Y6Ni2Al (Immm) was studied in DFT-r2SCAN, where its resistivity times mean free path along worst axis equals 40.1 ×10⁻¹⁶ Ω m².
Within DFT-r2SCAN, HfZr4TiSi4 (P4/m) is found to have a resistivity times mean free path along worst axis of 26.6 ×10⁻¹⁶ Ω m².
Sr₂Rh₂Sb (C2/c) was studied in DFT-r2SCAN, where its resistivity times mean free path along worst axis equals 96.7 ×10⁻¹⁶ Ω m².
Within DFT-r2SCAN, Hf2Se3 (C2/m) is found to have a resistivity times mean free path along worst axis of 27.0 ×10⁻¹⁶ Ω m².
Sc2HfP3 (C2/m) was studied in DFT-r2SCAN, where its resistivity times mean free path along worst axis equals 21.9 ×10⁻¹⁶ Ω m².
HoCo₂Si₂ (I4/mmm) was studied in DFT-r2SCAN, where its resistivity times mean free path along worst axis equals 18.5 ×10⁻¹⁶ Ω m².
PdPt6Cu (P4/mmm) was studied in DFT-r2SCAN, where its resistivity times mean free path along worst axis equals 8.24 ×10⁻¹⁶ Ω m².
Sc₈InS₄ (I4/m) was studied in DFT-r2SCAN, where its resistivity times mean free path along worst axis equals 58.6 ×10⁻¹⁶ Ω m².
Y₂Cu₄AlGe₃ (P4̄m2) was studied in DFT-r2SCAN, where its resistivity times mean free path along worst axis equals 21.9 ×10⁻¹⁶ Ω m².
Within DFT-r2SCAN, Cr₂MnAuN (Pmm2) is found to have a resistivity times mean free path along worst axis of 35.2 ×10⁻¹⁶ Ω m².
VCr4Al (P4/mmm) was studied in DFT-r2SCAN, where its resistivity times mean free path along worst axis equals 35.5 ×10⁻¹⁶ Ω m² and its spin polarisation of current equals -1 %.
Ba₄AuGa (P4/mmm) was studied in r2SCAN+rVV10, where its resistivity times mean free path along worst axis equals 110 ×10⁻¹⁶ Ω m² and its spin polarisation of current equals 6 %.
BaCaGa₂Al₂ (P3̄m1) was studied in DFT-r2SCAN, where its resistivity times mean free path along worst axis equals 38.4 ×10⁻¹⁶ Ω m².
CaPtSb (Pnma) was studied in DFT-r2SCAN, where its resistivity times mean free path along worst axis equals 27.4 ×10⁻¹⁶ Ω m².
Y2InSn (Amm2) was studied in DFT-r2SCAN, where its resistivity times mean free path along worst axis equals 47.3 ×10⁻¹⁶ Ω m².
Within r2SCAN+rVV10, Sr₂Ag₄SnSb₃ (P4̄m2) is found to have a resistivity times mean free path along worst axis of 91.7 ×10⁻¹⁶ Ω m².
Hf₃CSb (Cmcm) was studied in DFT-r2SCAN, where its resistivity times mean free path along worst axis equals 35.1 ×10⁻¹⁶ Ω m².
RhPt₃ (Cmmm) was studied in DFT-r2SCAN, where its resistivity times mean free path along worst axis equals 4.94 ×10⁻¹⁶ Ω m² and its spin polarisation of current equals -6 %.
Within DFT-r2SCAN, Sr₈Ga₃N₈ (C2/m) is found to have a resistivity times mean free path along worst axis of 280 ×10⁻¹⁶ Ω m² and a spin polarisation of current of -38 %.
Mg₂Ag₇ (Cmcm) was studied in DFT-r2SCAN, where its resistivity times mean free path along worst axis equals 11.6 ×10⁻¹⁶ Ω m².
CaMgCu2 (R-3m) was studied in DFT-r2SCAN, where its resistivity times mean free path along worst axis equals 19.2 ×10⁻¹⁶ Ω m².
Ni₅SnS₂ (I4/mmm) was studied in r2SCAN+rVV10, where its resistivity times mean free path along worst axis equals 315 ×10⁻¹⁶ Ω m².
Within DFT-r2SCAN, ScCo3GeC (P6/mmm) is found to have a resistivity times mean free path along worst axis of 38.5 ×10⁻¹⁶ Ω m².
Within DFT-r2SCAN, HfCrAl (Amm2) is found to have a resistivity times mean free path along worst axis of 26.3 ×10⁻¹⁶ Ω m² and a spin polarisation of current of -17 %.